SevenNet-l3i5 (machine-learned potential) predicts that Zn2VSe2S2 in No. 5 (1:1 superlattice) has a formation energy of -0.64 eV per atom.

r2SCAN meta-GGA gives ScMn6Ga2Ge4 in No. 187 a formation energy of -0.27 eV per atom.

r²SCAN+rVV10 gives GaSe2 in P-1 a formation energy of -0.48 eV per atom.

r²SCAN+rVV10 gives CdGaSbS in No. 160 a formation energy of -0.48 eV per atom.

r2SCAN meta-GGA predicts that NaCaMnH6 in No. 216 has a formation energy of -0.34 eV per atom.

DFT (PBEsol) gives PbGeSe2 in No. 166 a formation energy of -0.37 eV per atom.

r2SCAN meta-GGA predicts that Ag3OF in No. 14 has a formation energy of -0.51 eV per atom.

AM05 gives Sc6RuCo in No. 139 (remark: doubtful: it includes the strain energy of another functional's geometry) a formation energy of -0.19 eV per atom.

r2SCAN meta-GGA gives NdGaGe2O7 in No. 14 a formation energy of -2.37 eV per atom.

r2SCAN meta-GGA gives YZr2Zn in No. 71 a formation energy of -0.12 eV per atom.

HSE06 hybrid DFT gives HgSnS2 in No. 123 (remark: doubtful: it includes the strain energy of another functional's geometry) a formation energy of -0.19 eV per atom.

DFT-LDA predicts that Th2NAsO in Cm (remark: doubtful: it includes the strain energy of another functional's geometry) has a formation energy of -2.51 eV per atom.

SevenNet-0 (machine-learned potential) gives BaPb2F6 in No. 71 a formation energy of -2.87 eV per atom.

r²SCAN+rVV10 gives Cs2SnBi2 in No. 72 a formation energy of -0.44 eV per atom.

PET-OMAD-S (machine-learned potential) predicts that AgHg2GaSeS3 in No. 8 has a formation energy of -0.34 eV per atom.

SCAN+rVV10 predicts that Sb4Te3SeBr4 in No. 156 has a formation energy of -0.47 eV per atom.